Computed values

## Ba2YBiO2Te3 (Cm, monoclinic)
r2SCAN results
avg. 1NN shell distance (Y site): 2.037 Å